First-principles data

- monoclinic LiSrYS3 (#12): r2SCAN meta-GGA ΔHf -2.24 eV atom⁻¹
- tetragonal MgZrN2 (#141): r2SCAN meta-GGA % change in a per 1% change in cell volume 0.24, percent change in lattice parameter c per 1% change in volume 0.52
- tetragonal MgPdPt2B (#123): r2SCAN meta-GGA ΔHf -0.52 eV atom⁻¹
- rhombohedral La3Pt4 (#148), neutral V_Pt center, 3b lattice site, (x, y, z) = (0, 0, 0.5), Pt-rich chemical potential limit: r2SCAN meta-GGA formation energy before relaxation 1.69 eV, change in net magnetic moment 0.0 μB
- monoclinic rubidium dititanate(111) surface (#12): r2SCAN meta-GGA γ_surf 0.49 J/m^2
- La2Ni2Ga (Cmmm): DFT (PBEsol) Debye temperature ΘD from the average sound velocity 221.9 K
- monoclinic niobium(IV) oxide (#12): r2SCAN meta-GGA bulk modulus divided by modulus of rigidity 3.05, longitudinal speed of sound 7.14 km/s, shear sound velocity 3.41 km/s, Debye sound velocity vD 3.84 km/s, θD 479 K, amorphous limit of the lattice thermal conductivity 1.4 W/(m·K); vs expt.: NbO2 (tetragonal, I41/a): longitudinal speed of sound 7.877 km/s (298 K, Hill average from single-crystal constants, ultrasonic pulse), transverse speed of sound 4.041 km/s (296 K, Hill average from single-crystal constants, ultrasonic pulse), Debye temperature 597.1 K (298 K, from elastic constants, Hill average from single-crystal constants, ultrasonic pulse)
- BiAsO4 (Pmn21): HSE06 hybrid DFT calculated Eg^dir 4.46 eV, calculated electronic band gap Eg with SOC included 3.52 eV, calculated smallest direct gap including spin–orbit coupling (SOC) 3.66 eV
- monoclinic CoTi4S8 (#12): r2SCAN meta-GGA ΔHf -1.44 eV atom⁻¹
- cubic Sr3SnS4 (#221): TASK hole effective mass (harmonic mean over directions) 0.080 m₀
- orthorhombic Ca2IrPdSn4 (#38): r2SCAN meta-GGA ΔHf -0.65 eV atom⁻¹
- tetragonal Au5Sb4 (#87): r²SCAN+rVV10 Vzz(Sb) -16.4 ×10²¹ V/m², Sb quadrupolar asymmetry parameter ηQ 0.42, magnitude of e²qQ/h at the Sb site 215 MHz, highest nuclear quadrupole resonance frequency of antimony 62.5 MHz